Simulation summary

orthorhombic La2TlTe [Cmcm, #63] by DFT (PBEsol) => lowest Γ-point phonon frequency excluding acoustic modes (imaginary reported as negative) 30.22 cm-1
orthorhombic LuSeI [Pmmn, #59] by r2SCAN+SOC => bandgap (r2SCAN, SOC included) 2.27 eV
tetragonal Al2AsP [P-4m2, #115], P-on-As antisite, at the defect's most favorable μ limit by r2SCAN with HSE06 band edges => defect formation energy at mid-gap -0.03 eV
hexagonal SrZnOTe [P63mc, #186], (11-20) surface plane, film thickness 8.3 Å by r2SCAN+D4 => specific surface energy 0.57 J/m2
monoclinic Na3PtF7 [Cm, #8] by DFT (r2SCAN) => mh* (7° from a) 49 m_e
AlInPBi [Pmm2] by DFT (PBEsol) => lowest Γ-point phonon frequency excluding acoustic modes (imaginary reported as negative) 39.79 cm-1
monoclinic CsAu(NH3) [C2/c, #15] by r2SCAN+SOC => energy separation of the spin-split valence bands 0.00 meV, VB spin-splitting coefficient α 0.00 eV Å, conduction-band spin splitting Δc 0.00 meV, spin-splitting parameter α of the conduction band 0.00 eV Å
tetragonal BaMgPt2In [I-4m2, #119] by DFT (r2SCAN) => B0 78 GPa